crystal, symmetry, functional, remark, result
Co2FeAl, Fm-3m, HISS, -, magnetic moment 6.04 μB/formula unit
orthorhombic Ni2P (dinickel phosphide), Pnma, DFT-PBEsol, -, net magnetic moment 0.00 μB/formula unit
ScFeO3, R-3c, DFT (LDA), another spin order may be lower, total spin moment 1.00 μB per formula unit
cubic ScFe, Pm-3m, DFT (r2SCAN), -, magnetic moment per formula unit 1.5 μB
monoclinic SrLaMgSbO6, P21, DFT (r2SCAN), -, total magnetic moment 0.00 μB per formula unit
Cu3Au-type MnPt3, -, DFT (LDA), -, total spin moment 4.09 μB per formula unit
triclinic MgV4O10, P-1, r2SCAN+U, -, magnetic moment 0.00 μB/formula unit
ScTi2W, P4/mmm, DFT (r2SCAN), -, net magnetic moment 1.6 μB per formula unit
cubic AgInCr4Se8, F-43m, DFT (r2SCAN), -, net moment m per formula unit 12.00 μB
CsNi2S4, R-3m, DFT-PBE, -, net moment 0.00 μB/formula unit
orthorhombic MnSeO4 (manganese selenate), Ama2, rev-vdW-DF2, another spin order may be lower, total magnetic moment per formula unit 3.0 μB
Ta2CrC3, Immm, RPBE, another spin order may be lower, magnetic moment 2.20 μB/formula unit
triclinic Re3Se3SBr, P-1, r2SCAN+rVV10, -, total magnetic moment per formula unit 0.00 μB
Pr2ZnAl, P4/mmm, DFT (r2SCAN), 4f moments left out, magnetic moment 0.00 μB per formula unit
orthorhombic AuCrSiO4, Pnma, DFT (r2SCAN), another spin order may be lower, net magnetic moment 3.00 μB per formula unit
TiTa2Te4, C2/m, DFT (r2SCAN), -, net moment 0.00 μB/formula unit